Simulation summary

At the PBE level, orthorhombic SrRuO3 shows a unit cell volume (Z = 4) of 248.4 Å³.
According to r2SCAN+rVV10, triclinic CsKSiOS2 in P-1, no. 2 has a volume of the conventional unit cell of 316.6 Å³ and a number of formula units Z of 2.
According to GFN1-xTB (tight binding), hexagonal TiC in P6_3/mmc, no. 194 has a volume of the conventional unit cell (4 atoms) of 46.32 Å³.
At the BEEF-vdW level, rhombohedral Sb4S3 in R-3m, no. 166 shows a conventional cell volume (hexagonal axes, 21 atoms) of 592.5 Å³.